Calculated properties

Crystal  Space group  Functional  Remark  Magnetic moment [μB/formula unit]
UNi2Si2  I4/mmm  PBE  -  0.00
Ir2CoAl2  I4/mmm  optB86b-vdW  another spin order may be lower  2.18
Mo6Fe3RhN2  P21  r2SCAN  -  8.08
V2Nb2O7  C2/m  HSE06  another spin order may be lower  6.00
Mg14AlBi  P-6m2  r2SCAN  -  0.00
MoFeIrSi  R3m  r2SCAN  -  0.00
Cd2Fe3Si  R-3m  r²SCAN+SOC  another spin order may be lower  7.53
MnPd2Cu  Fm-3m  r2SCAN  -  4.64
N3Br  Pmc21  vdW-DF2  -  0.00
cubic quadruple perovskite CaMn7O12  -  r2SCAN  -  27.0
KHf3Bi5  P6/mmm  r²SCAN+rVV10  -  0.00
β-NaFeO2  -  r²SCAN+U+rVV10  -  0.00
CuHgBeAlTe4  I-4  r2SCAN  -  0.00
VRh3Ga2  P-3m1  PBE  -  1.66
BaMg4Si3  P4/mmm  r2SCAN  -  0.00
CsKZnPH  Cmc21  r2SCAN  -  0.00
NaBi3O4Cl2  Amm2  rev-vdW-DF2  -  0.00
MgScAlO4  P2/m  r2SCAN  -  0.00
La3Fe6Si2Ge  C2/m  r2SCAN  another spin order may be lower  10.94
CoV  Pm-3m  PBEsol  -  1.83
Co2Ni8Pt  C2/m  r2SCAN  -  9.95
BiNiTeO6  P-31c  r2SCAN  -  0.00
MgIn2Ga  R-3m  r2SCAN  -  0.00
KYb(CO3)2  C2/c  r2SCAN  the magnetic order is undecided  1.0
ZnCoF6  R-3  r2SCAN  -  0.00
VFeNi6  Fm-3m  r²SCAN+rVV10  -  5.62
Mg2Ni2Ta2O9  P-3c1  r²SCAN+U  -  0.00
YGe4  Cmmm  r2SCAN  -  0.00
PbLa4Se3  I4/mmm  r2SCAN  -  0.00
Mg2PtAu  Fm-3m  r2SCAN  -  0.00
La8Co2Ag3  C2/m  r2SCAN  -  0.62
MoO3  P213  r2SCAN  -  0.00